AuBi2Sm [P4/nmm, No. 129] was studied in r²SCAN, where its average screening-induced shift of the gold 4f7/2 level equals 0.18 eV.